TlSe-type In0.5Ga0.5Se by r2SCAN+rVV10 => elastic constant (C11) 67.2 GPa, elastic constant (C12) 24.6 GPa, elastic constant (C13) 14.9 GPa, elastic constant (C33) 92.9 GPa, elastic constant (C44) 27.0 GPa, elastic constant (C66) 19.3 GPa
orthorhombic K3PdO2 (space group Pnnm, orthorhombic) by r2SCAN => energy above hull 59 meV/atom, cohesive energy 3.08 eV/atom, density 3.19 g/cm³
alpha-molybdenum digermanide by HSE12 => density of states within about 0.4 eV of the Fermi level 0.069 states/eV per atom
orthorhombic V2Cr3Si3 (space group Ibam, orthorhombic) by r2SCAN => resistivity times mean free path along worst axis 36.4 ×10⁻¹⁶ Ω m²
tetragonal ScTl (space group P4/mmm, tetragonal) by r2SCAN => net moment 0.0 μB/atom
orthorhombic CaAu2GeS4 (space group I222, orthorhombic) by r2SCAN and r2SCAN+rVV10 (remark: signs depend on the cell's orientation) => ions' part of the Pockels coefficient (r41) 1.06 pm/V, ions' part of the Pockels coefficient (r52) 0.15 pm/V, ions' part of the Pockels coefficient (r63) -1.81 pm/V
orthorhombic Au3Sn2Ge (space group Cmc21, orthorhombic) by r2SCAN => interband ε2 (0.5 eV) 94, interband ε2 (0.75 eV) 66, interband ε2 (1 eV) 44, interband ε2 (1.25 eV) 36, interband ε2 (1.5 eV) 37, interband ε2 (2 eV) 27
Zr2Si0.75Co0.25 (space group I4/mcm, tetragonal), random substitutional alloy by r2SCAN => mean nearest neighbour distances (Zr–Si) 2.82 Å, mean nearest neighbour distances (Zr–Co) 2.79 Å, mean nearest neighbour distances (Si–Si) 2.70 Å, mean nearest neighbour distances (Si–Co) 2.64 Å, mean nearest neighbour distances (Co–Co) 2.56 Å
tetragonal NbVGa2 (space group P4/mmm, tetragonal) by r2SCAN => absorption of a small sphere in water (400 to 700 nm) 16 μm²/μm³, absorption of a small sphere in water (700 to 1350 nm) 4.2 μm²/μm³
monoclinic HfMoZr4N6 (space group Pm, monoclinic), uniaxial strain ε = +2.4% along [001] by optB88-vdW => calculated band gap 0.0 eV
trigonal Zr3SBr7 (space group P3m1, trigonal) by r2SCAN+rVV10 => distance to the next valence band of its spin 0.00 eV
tetragonal Mg4Zn3O7 (space group I4/mmm, tetragonal) by rigid-ion Morse (force field) => lowest optical phonon at the zone centre (negative if imaginary) 98.39 cm⁻¹
tetragonal Sr2ZnMoO6 (space group I4/m, tetragonal), Zn-site Mn by r2SCAN with HSE06 band edges => zero phonon line (electron capture at charge +3) 2.63 eV, relaxation energy (electron capture at charge +3) 0.50 eV, mean phonon energy (electron capture at charge +3) 68 meV, emission peak if radiative (electron capture at charge +3) 2.13 eV
tetragonal Hg3Zn4S7 (space group I-4m2, tetragonal) by r2SCAN => hole mass (harmonic mean over directions) 0.285 m_e
tetragonal NiSbO4 (space group I41md, tetragonal) by r2SCAN+U => electrons per atom (filled shells, O 2p) 5.0, band centre from the Fermi level (filled shells, O 2p) -3.58 eV
monoclinic Ag2HgSiSeS3 (space group Cm, monoclinic), (001) surface by r2SCAN => surface energy 0.3 J/m2
CsAcMo2O8 (space group P-3m1) by r2SCAN => hole mass (in the ab plane) 6.3 m_e, hole mass (along c) 17 m_e
trigonal Ba5Ir2O9 (space group P321, trigonal) by r2SCAN => highest polar longitudinal frequency 633 cm-1
melt-quenched amorphous Sc–O (40 at.% Sc and 60 at.% O), Sc-site C by HSE06 (remark: this method failed its lab check; a learned potential made the glass) => standard deviation over sites of the transition level above valence band (+1/0) 0.22 eV, standard deviation over sites of the transition level above valence band (0/-1) 0.53 eV, standard deviation over sites of the transition level above valence band (+1/-1) 0.29 eV
tetragonal CrTiVO6 (space group P42nm, tetragonal) by r2SCAN+SOC => orbital moments (spins along c, Cr) -0.026 μB, orbital moments (spins along c, V) -0.005 μB, orbital moments (spins along a, Cr) -0.026 μB, orbital moments (spins along a, V) -0.005 μB
tetragonal Y12Al7As (space group I4/mcm, tetragonal) by r2SCAN => states at the Fermi level 0.44 per eV per atom
orthorhombic RbGaO2 (space group Pbca, orthorhombic) by r2SCAN => energy above hull 0.0 meV/atom, cohesive energy 4.33 eV/atom, density 4.80 g/cm³
monoclinic Zr3CTe3 (space group P21/m, monoclinic) by r2SCAN => field gradient Vzz (C) -0.63 ×10²¹ V/m², field gradient's asymmetry (C) 0.14
monoclinic Lu6N3S2O (space group C2/m, monoclinic) by HSE06 => lowest optical phonon at the zone centre (negative if imaginary) 86.87 cm⁻¹